DFT results

r²SCAN gives Y₆Pt₂C (P2₁/c, no. 14) a volume of the unit cell of 445.9 Å³ and a number of atoms in the cell of 18. r²SCAN predicts that InGaAl₂Sb₂As₂ (Cm, no. 8) has a volume of the unit cell of 355.0 Å³ and a number of formula units Z of 2. SevenNet-l3i5 (machine-learned potential) predicts that CoNiGe₂ (Pmn2₁, no. 31) has a volume of the unit cell of 107.5 Å³ and a number of atoms in the cell of 8. r2SCAN+SOC gives Ta3W5 (Pmm2) a volume of the unit cell of 134.8 Å³ and a number of atoms in the cell of 8. GGA-PBEsol predicts that Eu3ScPt4 (P4/mmm) has a volume of the unit cell of 164.6 Å³ and a number of atoms in the cell of 8. r²SCAN gives CdAu2Al (Cm) a volume of the unit cell (Z = 2) of 143.2 Å³. GGA-PBEsol predicts that Na₃Ag₃As₂ (R-3m, no. 166) has a volume of the unit cell (hexagonal axes) of 543.2 Å³ and a number of atoms in the cell of 24. r²SCAN predicts that TiO2 (P21/c) has a volume of the unit cell of 581.2 Å³ and a number of formula units Z of 8.